## Li₃YAs₂ (space group C2/m)
Hartree-Fock results
unit-cell volume (12 atoms): 227.7 Å³

## PbZnS₂ (space group P6̄m2)
r2SCAN+rVV10+SOC results
unit-cell volume: 220.7 Å³
number of atoms in the cell: 8

## Nb2MoCr (space group Imma)
r²SCAN results
unit-cell volume (16 atoms): 253.0 Å³

## Pb₂ZnSe₂Te (space group Immm)
GGA-PBE results
unit-cell volume: 334.3 Å³
number of formula units Z: 2
volume per atom: 27.86 Å³